First-principles data

When Er₂MnSi₂ (C2/m, No. 12) is calculated with PBE, the volume of the conventional unit cell is 382.6 Å³ and the number of formula units Z is 4.
We ran r2SCAN-L on Ta₅NbRh₂ (P4̄m2, No. 115) and found that its volume of the conventional unit cell is 137.3 Å³ and its number of formula units Z is 1.
When MnGe6Se8 (R-3) is calculated with r2SCAN+rVV10, the volume of the conventional unit cell (hexagonal axes) is 1109 Å³ and the number of atoms in the cell is 45.
We ran r2SCAN on Tm₂AlSi₂ (Immm, No. 71) and found that its volume of the conventional unit cell (10 atoms) is 194.1 Å³.
When ordered Hg₀.₅Mg₀.₅Se₀.₅Te₀.₅ (Pmm2, No. 25) is calculated with PBE, the volume of the conventional unit cell (4 atoms) is 128.0 Å³ and the volume per atom is 32.00 Å³.
When PtHg₇ (Fm3̄m, No. 225) is calculated with PBEsol, the volume of the conventional unit cell is 663.3 Å³ and the number of atoms in the cell is 32.
When CoNi₃Al₄ (P4/mmm, No. 123) is calculated with rVV10, the volume of the conventional unit cell is 96.89 Å³, the number of atoms in the cell is 8 and the volume per atom is 12.11 Å³.
We ran r2SCAN on EuReH9 (P63/mmc) and found that its volume of the conventional unit cell is 192.1 Å³, its number of formula units Z is 2 and its volume per atom is 8.730 Å³.